Simulation summary

crystal & space group & theory & result \\
\hline
tetragonal Ti$_2$CuZn$_5$ & I4/mmm, no. 139 & DFT-r2SCAN & minimum Cu–Zn interatomic distance 2.59 Å; Zn–Zn nearest-neighbor distance 2.59 Å; minimum Ti–Zn interatomic distance 2.77 Å \\
CaRh2Zn2 & P4/mbm & DFT-r2SCAN & minimum Rh–Zn interatomic distance 2.61 Å; minimum Ca–Zn interatomic distance 2.86 Å \\
monoclinic Fe$_5$O$_3$F$_7$ & C2, no. 5 & r²SCAN+U & minimum Fe–O interatomic distance 1.84 Å; minimum Fe–F interatomic distance 1.97 Å \\
orthorhombic Li$_4$Eu$_3$Bi$_4$ & Immm, no. 71 & r²SCAN+rVV10 & minimum Li–Bi interatomic distance 2.86 Å; minimum Eu–Bi interatomic distance 3.27 Å; minimum Li–Eu interatomic distance 3.43 Å \\
monoclinic AgIn$_4$Ga$_2$ & Cc, no. 9 & DFT-r2SCAN & Ga–Ga nearest-neighbor distance 2.65 Å; minimum Ag–Ga interatomic distance 2.71 Å; minimum Ag–In interatomic distance 2.75 Å; minimum In–Ga interatomic distance 2.77 Å \\
orthorhombic LaAu$_{10}$Bi & Pmmm, no. 47 & DFT-r2SCAN & Au–Au nearest-neighbor distance 2.74 Å; minimum Au–Bi interatomic distance 3.16 Å; minimum La–Au interatomic distance 3.26 Å \\
Zr5SnSb3 & P63/mcm & DFT-r2SCAN & minimum Zr–Sn interatomic distance 2.89 Å; minimum Zr–Sb interatomic distance 2.92 Å; Zr–Zr nearest-neighbor distance 2.96 Å \\
monoclinic Rb$_2$PaF$_7$ & C2/c, no. 15 & DFT-r2SCAN & minimum Pa–F interatomic distance 2.16 Å; minimum Rb–F interatomic distance 2.80 Å \\
triclinic BaAg$_2$SiSeS$_3$ & P1, no. 1 & DFT-r2SCAN & minimum Si–S interatomic distance 2.13 Å; minimum Si–Se interatomic distance 2.29 Å; minimum Ag–S interatomic distance 2.47 Å; minimum Ba–S interatomic distance 3.30 Å \\
monoclinic CaAuScTe$_3$ & P2$_1$/m, no. 11 & r²SCAN+rVV10 & minimum Au–Te interatomic distance 2.73 Å; minimum Sc–Te interatomic distance 2.91 Å; minimum Ca–Te interatomic distance 3.20 Å \\
orthorhombic V$_3$MoRh$_4$ & Pmma, no. 51 & DFT-r2SCAN & minimum V–Rh interatomic distance 2.64 Å; minimum Mo–Rh interatomic distance 2.67 Å \\
Ba2Sr3Mg4 & P-3m1 & DFT-r2SCAN & Mg–Mg nearest-neighbor distance 3.17 Å; minimum Ba–Mg interatomic distance 3.54 Å; minimum Sr–Mg interatomic distance 3.60 Å \\
orthorhombic TaPdSi & Pnma, no. 62 & DFT-r2SCAN & minimum Pd–Si interatomic distance 2.40 Å; minimum Ta–Si interatomic distance 2.68 Å \\
monoclinic Rh$_3$Cu & C2/m, no. 12 & DFT-r2SCAN & minimum Rh–Cu interatomic distance 2.64 Å; Rh–Rh nearest-neighbor distance 2.64 Å \\
tetragonal Ca$_2$Tl$_8$Pb & P4/mmm, no. 123 & DFT-r2SCAN & minimum Tl–Pb interatomic distance 3.25 Å; minimum Ca–Tl interatomic distance 3.39 Å; Tl–Tl nearest-neighbor distance 3.39 Å \\
Hf3Co2Pd2As4 & Pm & DFT-r2SCAN & minimum Co–As interatomic distance 2.30 Å; minimum Pd–As interatomic distance 2.48 Å; minimum Hf–As interatomic distance 2.63 Å \\